DFT results

We ran HSE06 hybrid DFT on N on C's site next to interstitial H in 4H-SiC in P63mc (remark: shallow levels aren't counted) and found that its most positive stable net charge is 2 e and its minimum stable charge is 0 e.